Crystal & Space group & Method & Result \\
\hline
MnF3 & Pm-3m, cubic & r²SCAN+U & volume of the unit cell (4 atoms) 56.52 Å³ \\
PrRe4Si2 & Cmmm, orthorhombic & PBE & volume of the unit cell (14 atoms) 242.3 Å³ \\
C16 Zr2Ni & I4/mcm & EAM (force field) & volume of the unit cell (Z = 4) 213.4 Å³ \\
Cd6S5Te & C2, monoclinic & Stillinger-Weber (force field) & volume of the unit cell 629.2 Å³; number of formula units Z 2 \\
Cu4Sc5Zr10N20 & C2/m, monoclinic & r2SCAN & volume of the unit cell 1019 Å³; number of formula units Z 2 \\
BaCu & Pnma & r2SCAN & volume of the unit cell (8 atoms) 281.8 Å³ \\
Mn4Fe8GeSi3 & R-3m, rhombohedral & r2SCAN & volume of the unit cell (hexagonal axes) 526.6 Å³; number of atoms in the cell 48 \\
Mg3VO4 & Cmmm, orthorhombic & r²SCAN+U & volume of the unit cell 152.2 Å³; number of atoms in the cell 16 \\